Simulation summary

[MACE-MPA-0 (machine-learned potential)] GeCd3Zn2O6 (No. 156): conventional cell volume = 356.9 Å³, number of atoms in the cell = 24
[LDA] InAlBSb3 (No. 156): unit-cell volume (Z = 1) = 158.0 Å³
[PBEsol] Ge: unit-cell volume (8 atoms) = 184.0 Å³
[r2SCAN+rVV10] Mn3AlTe6 (No. 6): unit cell volume = 282.3 Å³, number of formula units Z = 1
[r2SCAN] K3CdNp2O9 (No. 164): conventional cell volume = 228.9 Å³, number of formula units Z = 1, volume per atom = 15.26 Å³
[r2SCAN+rVV10] KWO3 (No. 221): unit cell volume (Z = 1) = 59.95 Å³, volume per atom = 11.99 Å³
[HSE06] Ti4InN2S (P-6m2): conventional cell volume = 104.4 Å³, number of formula units Z = 1, volume per atom = 13.05 Å³
[revPBE] Hf2TaWN2 (No. 99): volume of the unit cell (6 atoms) = 88.26 Å³
[HSE06] Ti2Sn (No. 65): cell volume V = 217.3 Å³, number of atoms in the cell = 12
[PET-MAD-S 1.6 (machine-learned potential)] Rb2CdF2Cl2 (I4/mmm): unit cell volume (14 atoms) = 332.2 Å³, volume per atom = 23.73 Å³
[r2SCAN] PrFe2P2 (No. 139): unit cell volume (Z = 2) = 164.7 Å³
[r2SCAN+rVV10] SrSi2O2N2 (Cmc21): unit-cell volume = 341.9 Å³, number of atoms in the cell = 28
[PET-OMat-S (machine-learned potential)] SnCd3S4 (No. 6): unit cell volume = 219.8 Å³, number of atoms in the cell = 8
[HSE06] Ca2SnTe3 (No. 12): unit-cell volume = 391.6 Å³, number of atoms in the cell = 12
[PBEsol] ScVO4 (No. 12): unit cell volume = 299.6 Å³, number of formula units Z = 4, volume per atom = 12.48 Å³
[PBEsol+D3(BJ)+U] EuZn2GaSi (No. 107): conventional cell volume = 175.5 Å³, number of atoms in the cell = 10
[LDA] rock-salt YP (Fm-3m): unit cell volume = 171.3 Å³, number of atoms in the cell = 8, volume per atom = 21.42 Å³
[PBEsol] W: volume of the unit cell (2 atoms) = 31.40 Å³, volume per atom = 15.70 Å³
[PBEsol] CaYPt2 (No. 38): unit cell volume (Z = 2) = 174.2 Å³, volume per atom = 21.78 Å³
[r2SCAN] NiAu2Zn3 (P4/mmm): conventional cell volume (6 atoms) = 85.58 Å³
[r2SCAN+rVV10] In2SnI4 (No. 65): unit cell volume = 622.7 Å³, number of atoms in the cell = 14, volume per atom = 44.48 Å³
[GFN1-xTB (tight binding)] ordered Ge0.5Si3.5C (No. 1): unit-cell volume = 175.6 Å³, number of atoms in the cell = 10, volume per atom = 17.56 Å³
[r2SCAN] Mo2NiP3 (No. 194): cell volume V = 164.9 Å³, number of formula units Z = 2
[PBE] Co3NiGe4 (No. 146): cell volume V (hexagonal axes) = 302.7 Å³, number of formula units Z = 3